Calculations on AlBaBiO₆Pb (F4̄3m, no. 216) with HSE06 hybrid DFT yield a unit-cell volume (Z = 4) of 519.4 Å³.
Calculations on Pd4P (Cmmm) with r2SCAN meta-GGA yield a unit-cell volume (Z = 2) of 150.3 Å³ and a volume per atom of 15.03 Å³.
With r2SCAN meta-GGA, we obtain for Na2TeBr3Cl3 (Cm) a unit-cell volume of 557.4 Å³, a number of formula units Z of 2 and a volume per atom of 30.96 Å³.
Calculations on Cd₂NiPd₅ (I4/mmm, no. 139) with r2SCAN meta-GGA yield a unit-cell volume (16 atoms) of 248.8 Å³ and a volume per atom of 15.55 Å³.
With SevenNet-l3i5 (machine-learned potential), we obtain for AlAs₂In (P3̄m1, no. 164) a unit-cell volume of 86.88 Å³, a number of formula units Z of 1 and a volume per atom of 21.72 Å³.
Calculations on GeHf₄Zn (P4/mcc, no. 124) with r2SCAN meta-GGA yield a unit-cell volume (Z = 2) of 231.4 Å³ and a volume per atom of 19.28 Å³.
Calculations on CdO₈Zn₃ (R3̄, no. 148) with MACE-MPA-0 (machine-learned potential) yield a unit-cell volume (hexagonal axes, 36 atoms) of 391.8 Å³.
With r2SCAN meta-GGA, we obtain for Y2CoRhAl (Imm2) a unit-cell volume (10 atoms) of 194.3 Å³.
Calculations on ZrSnSe4 (P2/m) with HSEsol yield a unit-cell volume of 156.8 Å³ and a number of formula units Z of 1.
Calculations on Ca₂GaPt₂Sn₃ (Cm, no. 8) with PET-OMAD-S (machine-learned potential) yield a unit-cell volume (16 atoms) of 341.8 Å³.
With r2SCAN+rVV10, we obtain for Hg₂I₆PaTl₂ (C2/m, no. 12) a unit-cell volume (Z = 2) of 943.4 Å³.
With r2SCAN+U, we obtain for O₆TiVZr (Pna2₁, no. 33) a unit-cell volume (Z = 4) of 376.2 Å³.
With r2SCAN meta-GGA, we obtain for Cs2Ge2O3 (I213) a unit-cell volume (28 atoms) of 638.7 Å³ and a volume per atom of 22.81 Å³.
With DFT (PBE), we obtain for As₂Cs₂NaTl (Ibam, no. 72) a unit-cell volume (24 atoms) of 860.2 Å³.
With PET-OMAD-S (machine-learned potential), we obtain for NPZr₂ (P4/mmm, no. 123) a unit-cell volume of 60.19 Å³, a number of formula units Z of 1 and a volume per atom of 15.05 Å³.
With DFT (PBEsol), we obtain for Na6PbWO8 (P2) a unit-cell volume of 201.9 Å³ and a number of formula units Z of 1.
Calculations on CCrN₄Ti₄ (I4mm, no. 107) with DFT (PBEsol) yield a unit-cell volume of 185.5 Å³ and a number of atoms in the cell of 20.
With r2SCAN meta-GGA, we obtain for Ba2IrTaO6 (Fm-3m) a unit-cell volume of 534.8 Å³ and a number of atoms in the cell of 40.
With r2SCAN+D3(BJ)-ATM, we obtain for AsAuSr (Cmcm, no. 63) a unit-cell volume of 292.7 Å³, a number of formula units Z of 4 and a volume per atom of 24.39 Å³.
With DFT (PBEsol), we obtain for N₃WY (Cmcm, no. 63) a unit-cell volume (Z = 4) of 267.0 Å³.
With PET-OMat-S (machine-learned potential), we obtain for SnSi4CGe4 (R3m) a unit-cell volume (hexagonal axes, Z = 3) of 624.5 Å³.
With DFT (PBEsol), we obtain for Ba₂CuIO₂ (R3̄m, no. 166) a unit-cell volume (hexagonal axes) of 483.0 Å³ and a number of formula units Z of 3.
With DFT (PBEsol), we obtain for Rh3Pd (I4/mmm) a unit-cell volume of 110.0 Å³, a number of formula units Z of 2 and a volume per atom of 13.75 Å³.
Calculations on berndtite (tin(IV) sulfide) (P3̄m1, no. 164) with rev-vdW-DF2 yield a unit-cell volume of 69.24 Å³ and a number of atoms in the cell of 3.